Calculated properties

CoCu$_3$Ga$_6$ (P3m1) by DFT (r2SCAN) → R(450 nm) 59 %, R(550 nm) 55 %, R(633 nm) 61 %, R(650 nm) 61 %
PuCoBC (P4/nmm) by DFT (r2SCAN) → R(450 nm) 47 %, R(550 nm) 52 %, R(633 nm) 54 %, R(650 nm) 54 %